We ran r²SCAN on the Ru-Pt-Al compound RuPt₄Al₂ (I4mm) and found that its unit cell volume is 208.0 Å³ and its number of formula units Z is 2.